With r2SCAN, we obtain for ZrIr6Al5 in Cmmm a single-crystal elastic constant C11 of 376 GPa, a single-crystal elastic constant C12 of 160 GPa, a single-crystal elastic constant C13 of 194 GPa, a single-crystal elastic constant C22 of 380 GPa, a single-crystal elastic constant C23 of 190 GPa and a single-crystal elastic constant C33 of 307 GPa.

With r2SCAN, we obtain for InTiCo2 (311) in No. 225 a work function of 4.03 eV.

Calculations on the interface between Pt and 3C-SiC(001) with r2SCAN with HSE06 band edges (remark: this method failed its lab check) yield a barrier height ΦBn of 0.86 eV and a barrier height ΦBp of 1.36 eV. Experimentally, Pt on SiC (3C) has a Schottky barrier for electrons of 1.35 eV (n-type, after sintering up to 800 C, interface reacted to silicide and carbide).

Calculations on MoN (molybdenum mononitride) in No. 194 with r2SCAN yield a Mo RMS displacement per axis at 298 K of 0.048 Å and a N RMS displacement per axis at 298 K of 0.058 Å.

With r2SCAN, we obtain for the (103) surface of HfTe in I41md a γ_surf of 1.12 J/m2.

With r2SCAN, we obtain for ZnAgSrBa in No. 38 a principal component of the electric field gradient at the barium site of -2.11 ×10²¹ V/m², an EFG asymmetry parameter η at the Ba site of 0.17, an absolute value of eQV_zz/h at the barium nucleus of 12.1 MHz, a highest nuclear quadrupole resonance frequency of barium of 6.06 MHz, a principal component of the electric field gradient at the strontium site of 2.16 ×10²¹ V/m² and an EFG asymmetry parameter η at the Sr site of 0.81.

With r2SCAN, we obtain for VCrCoGa in F-43m an average QTAIM atomic volume of V of 10.4 Å3, an average QTAIM atomic volume of Cr of 11.9 Å3, an average QTAIM atomic volume of Co of 13.7 Å3 and an average QTAIM atomic volume of Ga of 13.6 Å3.

With r2SCAN, we obtain for IrCaGe in No. 129 a density of states at the Fermi level of 0.51 per eV per atom.

Calculations on W2As3 (20-1) in No. 12 (terminated by As over As and W) with r2SCAN yield a work function of 5.29 eV.

With RPBE, we obtain for the (001) surface of orthorhombic Sr2Si in Pnma an Ead of C using RPBE of 2.72 eV.

With r2SCAN+rVV10, we obtain for tetragonal zirconium oxysulfide a formation energy of -2.85 eV atom⁻¹.

Calculations on GaGeO3 in No. 162 with r2SCAN yield an electron Fröhlich coupling constant of 1.21, an electron polaron binding energy of 90 meV, an effective mass of the electron polaron of 0.37 mₑ, a Fröhlich coupling constant α for holes of 2.21, a binding energy of the hole polaron of 169 meV and a polaron-renormalized hole effective mass of 1.5 mₑ.